First-principles data

r2SCAN+U predicts that NiTi2O10P2 (space group #14) has a conduction-band effective mass of 18.00 mₑ.
HSE gives PtSiS (space group #29) a conduction-band effective mass of 0.26 mₑ.
r²SCAN predicts that La2H2TeSe (space group #164) has a conduction-band effective mass of 0.42 mₑ.
r²SCAN predicts that Ac3ScP2N6 (space group P-3m1) has a conduction-band effective mass of 0.69 mₑ.
r2SCAN+U gives Cr2CeCsO8 (space group #12) a conduction-band effective mass of 2.80 mₑ.
r2SCAN+U predicts that MnCoBi2O6 (space group #15) has a conduction-band effective mass of 0.65 mₑ.
r2SCAN+U gives Sr(VO)2(PO4)2·4H2O (space group #9) a conduction-band effective mass of 11.00 mₑ.
r²SCAN predicts that RhF3 (space group #15) has a conduction-band effective mass of 0.88 mₑ.
r2SCAN+rVV10 predicts that FeCu2GeTe4 (space group #121) has a conduction-band effective mass of 0.94 mₑ.
r2SCAN+U gives Sn2MnF6 (space group #15) a conduction-band effective mass of 0.85 mₑ.
In the lab, CdO (Fm-3m) shows an electron mass of 0.3 m_e. HSE06+SOC predicts that CdO (space group #225) has a conduction-band effective mass of 0.17 mₑ.
r2SCAN+rVV10 gives Sr3GeO (space group #74) a conduction-band effective mass of 0.21 mₑ.
GLLB-SC predicts that CdCa2Se2F2 (space group #115) has a conduction-band effective mass of 0.34 mₑ.
r2SCAN+rVV10 predicts that C20H18I2N2O6Pd (space group P-1) has a conduction-band effective mass of 3.40 mₑ.
GGA-PBEsol gives Cd5Be3S7Te (space group Cm) (-2% uniaxial strain along [010]) a conduction-band effective mass of 0.19 mₑ.
TASK predicts that alpha-N (space group #205) (remark: doubtful: the differences between the cells may be largely numerical noise or rounding) has a conduction-band effective mass of 2.51 mₑ.